Simulation summary

r2SCAN gives a (11-1)-oriented surface of Cr2Zn5N7 (space group Cc, monoclinic) a surface energy σ of 1.24 J m⁻².